Calculated properties

Task: estimate the HSE12s result for Hf<sub>4</sub>Si<sub>2</sub>CN (P-3m1, #164).
Answer: unit cell volume 120.7 Å³ and number of formula units Z 1

Q: What does PET-OMat-S (machine-learned potential) give for Sr2RhPt3Si4 (P-4m2)?
A: The cell volume V is 183.7 Å³ and the number of formula units Z is 1.

Q: What does DFT-r2SCAN give for YNiZn2 (Cmcm)?
A: The unit cell volume (Z = 4) is 267.8 Å³.

Q: What does MACE-MPA-0 (machine-learned potential) give for ZrSnGeSiO<sub>8</sub> (Pm, #6)?
A: The volume of the unit cell is 130.3 Å³ and the number of atoms in the cell is 12.

Task: estimate the r2SCAN+rVV10 result for Ag<sub>6</sub>In<sub>8</sub>BiSb (Cm, #8).
Answer: unit cell volume (32 atoms) 743.5 Å³ and volume per atom 23.24 Å³

Q: What does DFT-r2SCAN give for glaserite-type K<sub>1.5</sub>Na<sub>0.5</sub>SeO<sub>4</sub>?
A: The cell volume is 220.9 Å³ and the number of atoms in the cell is 14.

Task: estimate the r2SCAN+rVV10 result for copper monoxide (P6<sub>2</sub>22, #180).
Answer: cell volume (6 atoms) 57.90 Å³ and volume per atom 9.650 Å³

Q: What does PET-OMat-S (machine-learned potential) give for La<sub>2</sub>CuZnN (P4/mmm, #123)?
A: The volume of the unit cell is 104.7 Å³, the number of atoms in the cell is 5 and the volume per atom is 20.93 Å³.

Task: estimate the GFN1-xTB (tight binding) result for ordered Mo<sub>0.5</sub>W<sub>0.5</sub>S<sub>0.5</sub>Se<sub>1.5</sub> (P3m1, #156).
Answer: volume of the unit cell 112.6 Å³ and number of atoms in the cell 6

Task: estimate the PET-OMat-S (machine-learned potential) result for Ni<sub>3</sub>Sn<sub>2</sub>Sb<sub>2</sub> (C2/m, #12).
Answer: unit cell volume (14 atoms) 258.6 Å³

Q: What does MACE-MPA-0 (machine-learned potential) give for In6AlBN8 (P-42m)?
A: The unit cell volume (16 atoms) is 215.9 Å³ and the volume per atom is 13.50 Å³.

Q: What does PET-OMat-S (machine-learned potential) give for BaZnTiSe<sub>4</sub> (P4/nbm, #125)?
A: The conventional cell volume (Z = 2) is 426.6 Å³ and the volume per atom is 30.47 Å³.

Q: What does PET-OMat-S (machine-learned potential) give for RbAlPH (P6<sub>3</sub>mc, #186)?
A: The volume of the conventional unit cell is 177.2 Å³ and the number of atoms in the cell is 8.

Task: estimate the DFT-PBEsol result for Mg<sub>3</sub>Zn<sub>4</sub>Se<sub>7</sub> (R3, #146).
Answer: unit-cell volume (hexagonal axes, Z = 3) 1005 Å³ and volume per atom 23.93 Å³

Task: estimate the DFT-r2SCAN result for InGa<sub>2</sub>As<sub>2</sub>Sb (P3m1, #156).
Answer: cell volume 160.5 Å³ and number of atoms in the cell 6

Task: estimate the PET-OMat-S (machine-learned potential) result for aluminium arsenide (P4<sub>2</sub>/mnm, #136).
Answer: volume of the conventional unit cell (8 atoms) 197.6 Å³ and volume per atom 24.70 Å³

Task: estimate the PET-MAD-S 1.6 (machine-learned potential) result for chlorargyrite (silver monochloride).
Answer: unit-cell volume 171.6 Å³, number of atoms in the cell 8 and volume per atom 21.45 Å³

Task: estimate the r2SCAN-L result for hexagonal titanium diboride.
Answer: volume of the conventional unit cell 25.58 Å³ and number of formula units Z 1

Q: What does GFN1-xTB (tight binding) give for Pd<sub>6</sub>Te (R-3m, #166)?
A: The conventional cell volume (hexagonal axes, Z = 3) is 330.5 Å³.

Q: What does EAM (force field) give for MoCoAl10 (R-3) (remark: doubtful: it relaxed to a cell whose proportions differ from the given one's by over 8%)?
A: The unit-cell volume (hexagonal axes) is 588.3 Å³ and the number of atoms in the cell is 36.

Q: What does DFT (LDA) give for Cd<sub>3</sub>S<sub>2</sub>Se (P3m1, #156)?
A: The conventional cell volume is 148.8 Å³, the number of atoms in the cell is 6 and the volume per atom is 24.81 Å³.

Task: estimate the DFT-r2SCAN result for ordered Ba<sub>0.5</sub>Sr<sub>0.5</sub>AsO<sub>3</sub> (Cm, #8).
Answer: unit cell volume 300.1 Å³, number of atoms in the cell 20 and volume per atom 15.00 Å³

Task: estimate the r2SCAN-L result for vanadium digermanide (P6<sub>2</sub>22, #180).
Answer: conventional cell volume (9 atoms) 132.1 Å³

Q: What does PBEsol+SOC give for Na<sub>3</sub>ClBr<sub>2</sub> (P-3m1, #164)?
A: The unit cell volume is 147.9 Å³ and the number of formula units Z is 1.

Task: estimate the PET-OMAD-S (machine-learned potential) result for GaAlN<sub>2</sub> (P3m1, #156).
Answer: volume of the conventional unit cell 43.72 Å³ and number of formula units Z 1

Task: estimate the DFT-PBEsol result for alpha-germanium(II) telluride.
Answer: cell volume (hexagonal axes, 6 atoms) 164.2 Å³

Task: estimate the PET-OMat-S (machine-learned potential) result for CsCl-type MgY.
Answer: conventional cell volume (Z = 1) 54.76 Å³ and volume per atom 27.38 Å³

Q: What does PET-OMat-S (machine-learned potential) give for LaY<sub>3</sub>Si<sub>4</sub> (Cm, #8)?
A: The unit cell volume is 726.7 Å³, the number of formula units Z is 4 and the volume per atom is 22.71 Å³.

Q: What does DFT-PBEsol give for CuSi2N3 (Cmc21)?
A: The volume of the conventional unit cell (24 atoms) is 253.6 Å³ and the volume per atom is 10.56 Å³.

Task: estimate the r2SCAN+D4 result for Be<sub>2</sub>Zn<sub>3</sub>Se<sub>4</sub>Te (R3m, #160).
Answer: cell volume (hexagonal axes, 30 atoms) 641.5 Å³

Q: What does r2SCAN+rVV10 give for indium(II) telluride-II?
A: The unit cell volume is 237.2 Å³ and the number of formula units Z is 4.

Q: What does DFT-r2SCAN give for ReBe2 (Fd-3m)?
A: The cell volume (Z = 8) is 233.8 Å³.